Simulation summary

TiWIr₆ (space group P4/mmm) / PET-OMat-S (machine-learned potential) / volume of the conventional unit cell (8 atoms): 117.1 Å³
SrPt2Ge (space group P63/mmc) / r2SCAN meta-GGA / unit cell volume (8 atoms): 175.2 Å³
ScTa₂C₃ (space group P-3m1) / r2SCAN meta-GGA / cell volume: 68.94 Å³ / number of atoms in the cell: 6 / volume per atom: 11.49 Å³
CdHgZn3Te5 (space group Cm) / Stillinger-Weber (force field) / cell volume V (20 atoms): 609.0 Å³
CsBa₂GeS₄Cl (space group P2₁/c) / r²SCAN+rVV10 / cell volume: 1044 Å³ / number of atoms in the cell: 36
Ca4NiO5 (space group R-3m) / r²SCAN+U / conventional cell volume (hexagonal axes): 759.6 Å³ / number of formula units Z: 6
GeSiCSn (space group P3m1) / rVV10 / unit cell volume (12 atoms): 226.7 Å³
CsRbSn2Bi2 (space group Cm) / DFT (PBEsol) / cell volume V: 985.6 Å³ / number of formula units Z: 4